Br5NiRb2 [I4mm, no. 107] by r²SCAN+U+rVV10 -> mean atomic volume 33.0 A^3/atom